Calculations on Sc3SbTe3 (space group I4132, #214) with r2SCAN+rVV10 yield a states at Fermi level with spin-orbit coupling of 0.08 per eV per atom.
Calculations on 4Ha-tantalum(IV) selenide with r2SCAN+rVV10 yield a states at Fermi level with spin-orbit coupling of 0.61 per eV per atom.
With DFT (r2SCAN), we obtain for WP4 (space group C2/c, #15) a states at Fermi level with spin-orbit coupling of 0.08 per eV per atom and a cohesive energy with spin-orbit coupling of 4.51 eV/atom.
With DFT (r2SCAN), we obtain for MnPtCu2 (space group I-4m2) a states at Fermi level with spin-orbit coupling of 0.24 per eV per atom and a cohesive energy with spin-orbit coupling of 4.37 eV/atom.
With DFT (r2SCAN), we obtain for PdIr3Ca2Ge4 (space group P-4m2, #115) a states at Fermi level with spin-orbit coupling of 0.56 per eV per atom.
Calculations on Ta4Ti2C3S3 (space group C2/c, #15) with DFT (r2SCAN) yield a states at Fermi level with spin-orbit coupling of 0.30 per eV per atom and a cohesive energy with spin-orbit coupling of 6.98 eV/atom.
With DFT (r2SCAN), we obtain for Cr3PtN (space group P-4m2) a states at Fermi level with spin-orbit coupling of 0.75 per eV per atom and a cohesive energy with spin-orbit coupling of 4.59 eV/atom.
Calculations on ScTe (space group P63/mmc) with DFT (r2SCAN) yield a states at Fermi level with spin-orbit coupling of 0.58 per eV per atom.
Calculations on GaAu8Mg2 (space group Immm, #71) with DFT (r2SCAN) yield a states at Fermi level with spin-orbit coupling of 0.26 per eV per atom.
Calculations on Ir2Ru (space group Immm, #71) with DFT (r2SCAN) yield a states at Fermi level with spin-orbit coupling of 0.87 per eV per atom and a cohesive energy with spin-orbit coupling of 6.34 eV/atom.
Calculations on Pd6PtBi (space group P4/mmm) with DFT (r2SCAN) yield a states at Fermi level with spin-orbit coupling of 0.98 per eV per atom.
Calculations on ScAg2Te3 (space group C2/m, #12) with r2SCAN+rVV10 yield a states at Fermi level with spin-orbit coupling of 0.37 per eV per atom.
With DFT (r2SCAN), we obtain for SnGaSr2 (space group P21/m, #11) a states at Fermi level with spin-orbit coupling of 0.47 per eV per atom.
With DFT (r2SCAN), we obtain for GaAuCuMg (space group F-43m, #216) a states at Fermi level with spin-orbit coupling of 0.20 per eV per atom.
Calculations on Au5Fe (space group P-62m, #189) with DFT (r2SCAN) yield a states at Fermi level with spin-orbit coupling of 0.38 per eV per atom.
With DFT (r2SCAN), we obtain for Ga3Pt12Fe (space group P4/mmm, #123) a states at Fermi level with spin-orbit coupling of 0.65 per eV per atom.
Calculations on AlIr2Mg (space group P4/mmm, #123) with DFT (r2SCAN) yield a states at Fermi level with spin-orbit coupling of 0.29 per eV per atom and a cohesive energy with spin-orbit coupling of 5.24 eV/atom.
Calculations on Cu2PuSi2 (space group I4/mmm, #139) with DFT (r2SCAN) yield a states at Fermi level with spin-orbit coupling of 0.51 per eV per atom.
With DFT (r2SCAN), we obtain for In3Hg2AuLi3 (space group P-62m, #189) a states at Fermi level with spin-orbit coupling of 0.35 per eV per atom.